DFT results

Within HSE06, the H–H complex (H_i–H_i) in 4H-SiC is found to have a (0/2+) defect level above the top of the valence band of 0.77 eV, a (0/2+) defect level below the bottom of the conduction band of 2.37 eV, a (2−/0) defect level above the top of the valence band of 2.81 eV and a (2−/0) defect level below the bottom of the conduction band of 0.33 eV.

Within r2SCAN with HSE06 band edges, Cl on O's site in Sr(OH)2 (Pnma) (site 4c at 0.37 0.25 0.87) is found to have a (−/+) defect level above the top of the valence band of 4.22 eV and a (−/+) defect level below the bottom of the conduction band of 1.70 eV.

Within DD-RSH-CAM, Li replacing Sr in Sr3Al3Ge2SbO14 (P321) (remark: further charges may be stable) is found to have a (−/0) defect level above the top of the valence band of 2.80 eV and a (−/0) defect level below the bottom of the conduction band of 4.80 eV.

The vacancy–P complex (V_Si–P_Si) in zinc blende SiGe (atomically ordered alloy) was studied in r2SCAN (remark: P_Si–v_Si(-1) can rearrange into a lower defect; P_Si–v_Si(-2) can rearrange into a lower defect; P_Si–v_Si can rearrange into a lower defect), where its (2−/−) defect level above the top of the valence band equals 0.64 eV.

Within HSE06, Ba replacing Cs in Cs(NH3)NH2 (Pnma) (remark: further charges may be stable) is found to have a (0/+) defect level above the top of the valence band of 3.81 eV and a (0/+) defect level below the bottom of the conduction band of 0.12 eV.

Sn replacing Sb in valentinite (Sb2O3) was studied in r2SCAN with HSE06 band edges, where its (−/0) defect level above the top of the valence band equals 0.99 eV and its (−/0) defect level below the bottom of the conduction band equals 2.20 eV.

Within r2SCAN with HSE06 band edges, an Al-on-Si antisite defect in Mg3Al2Si3O12 (Ia-3d) (remark: further charges may be stable) is found to have a (−/0) defect level above the top of the valence band of 1.75 eV and a (−/0) defect level below the bottom of the conduction band of 5.31 eV.

Within r2SCAN with HSE06 band edges, F replacing O in O-form P2O5 (16b (0.08, 0.31, 0.02)) is found to have a (−/+) defect level above the top of the valence band of 4.49 eV and a (−/+) defect level below the bottom of the conduction band of 3.13 eV.

Al replacing Ge in CuGeAsS (R3m) was studied in HSE06, where its (−/0) defect level above the top of the valence band equals 0.07 eV and its (−/0) defect level below the bottom of the conduction band equals 0.32 eV.

Within HSE06, N on S's site next to a vacancy of W in 2H-WS2 (P63/mmc) (remark: N_S–v_W(-3) may not be converged) is found to have a (3−/2−) defect level above the top of the valence band of 1.30 eV and a (3−/2−) defect level below the bottom of the conduction band of 0.21 eV.

A vanadium-on-Ta antisite defect in TaVO5 (P21/c) (4e site (0.06, 0.25, 0.36)) was studied in r2SCAN with HSE06 band edges, where its (−/0) defect level above the top of the valence band equals 2.60 eV, its (−/0) defect level below the bottom of the conduction band equals 1.00 eV, its (2−/−) defect level above the top of the valence band equals 3.01 eV and its (2−/−) defect level below the bottom of the conduction band equals 0.59 eV.

Within r2SCAN+rVV10 with HSE06 band edges, Al replacing Mg in MgGa2Se2S2 (R-3m) is found to have a (0/+) defect level above the top of the valence band of 2.35 eV and a (0/+) defect level below the bottom of the conduction band of 0.03 eV.

Within r2SCAN with HSE06 band edges, As vacancy in chalcopyrite ZnSiAs2 (I-42d) is found to have a (3−/2−) defect level above the top of the valence band of 1.73 eV and a (3−/2−) defect level below the bottom of the conduction band of 0.04 eV.

Within r2SCAN with HSE06 band edges, interstitial H in La4Al2O9 (P21/c) is found to have a (−/+) defect level above the top of the valence band of 3.75 eV and a (−/+) defect level below the bottom of the conduction band of 1.96 eV.

Within HSE06, a vacancy on the P sublattice in Ba3Sn2P4 (P21/c) (4e site (0.07, 0.68, 0.2)) (remark: further charges may be stable) is found to have a (0/+) defect level above the top of the valence band of 1.33 eV and a (0/+) defect level below the bottom of the conduction band of 0.02 eV.

Within HSE06, a vacancy on the Ti sublattice in Ti2RhIrAs2 (Pm) (1a position with (x, y, z) = (0, 0, 0)) (remark: further charges may be stable) is found to have a (+/2+) defect level above the top of the valence band of 0.38 eV, a (+/2+) defect level below the bottom of the conduction band of 1.34 eV, a (0/+) defect level above the top of the valence band of 0.47 eV, a (0/+) defect level below the bottom of the conduction band of 1.25 eV, a (−/0) defect level above the top of the valence band of 0.53 eV and a (−/0) defect level below the bottom of the conduction band of 1.20 eV.

N replacing Se in K4GeSe4 (P-43n) (8e site (0.4, 0.4, 0.4)) was studied in HSE06, where its (+/2+) defect level above the top of the valence band equals 0.05 eV, its (+/2+) defect level below the bottom of the conduction band equals 3.18 eV, its (0/+) defect level above the top of the valence band equals 1.00 eV, its (0/+) defect level below the bottom of the conduction band equals 2.24 eV, its (−/0) defect level above the top of the valence band equals 2.02 eV and its (−/0) defect level below the bottom of the conduction band equals 1.21 eV.

Interstitial H in In2SnO5 (Cmcm) was studied in DD-RSH-CAM, where its (0/+) defect level above the top of the valence band equals 4.22 eV and its (0/+) defect level below the bottom of the conduction band equals 0.03 eV.

A Mg self-interstitial in Mg3TeO6 (R3) was studied in r2SCAN with HSE06 band edges (remark: further charges may be stable), where its (0/2+) defect level above the top of the valence band equals 3.89 eV and its (0/2+) defect level below the bottom of the conduction band equals 1.15 eV.

Within r2SCAN with HSE06 band edges, interstitial Zr in SrZrF6 (Cmme) (remark: further charges may be stable) is found to have a (0/+) defect level above the top of the valence band of 7.23 eV and a (0/+) defect level below the bottom of the conduction band of 1.49 eV.

The Na–N complex (Na_Zn–N_O) in ZnO was studied in HSE06 (remark: N_O–Na_Zn(+4) may not be converged), where its (2+/4+) defect level above the top of the valence band equals 0.61 eV and its (2+/4+) defect level below the bottom of the conduction band equals 1.92 eV.

The Na–Zn complex (Na_i–Zn_Si) in Si was studied in HSE06 (remark: at or just beyond a band edge in HSE06), where its (0/+) defect level above the top of the valence band equals -0.02 eV and its (0/+) defect level below the bottom of the conduction band equals 1.16 eV.

Se vacancy in YSc3Se6 (P21/m) (site 2e at 0.45 0.25 0.11) was studied in DD-RSH-CAM (remark: further charges may be stable), where its (+/2+) defect level above the top of the valence band equals 1.21 eV, its (+/2+) defect level below the bottom of the conduction band equals 0.11 eV, its (0/+) defect level above the top of the valence band equals 1.29 eV and its (0/+) defect level below the bottom of the conduction band equals 0.03 eV.

Interstitial S in Zn3SeS2 (Cc) was studied in HSE06, where its (0/+) defect level above the top of the valence band equals 0.54 eV and its (0/+) defect level below the bottom of the conduction band equals 2.44 eV.